r²SCAN+rVV10 predicts that MoO3·H2O [Ama2, No. 40] has a magnetic moment of 0.00 μB/formula unit. DFT-PBEsol gives RuTaO4 [P21/c] (remark: another spin order may be lower) a magnetic moment of 0.60 μB/formula unit. DFT (r2SCAN) gives PdRh5Fe2 [I4/mmm, No. 139] a magnetic moment of 8.5 μB/formula unit. DFT (LDA) predicts that Fe2Pd3Pt3 [Fmm2] (remark: another spin order may be lower) has a magnetic moment of 7.77 μB/formula unit. DFT (r2SCAN) predicts that Sn2PdRuTa2 [P-4m2, No. 115] has a magnetic moment of 0.00 μB/formula unit. DFT-PBEsol predicts that CoTi2 [I4/mcm, No. 140] has a magnetic moment of 0.00 μB/formula unit. DFT (r2SCAN) predicts that Sn2Sc [I4_1/amd, No. 141] has a magnetic moment of 0.00 μB/formula unit. DFT (r2SCAN) predicts that V3N2 [R-3c, No. 167] has a magnetic moment of 0.00 μB/formula unit.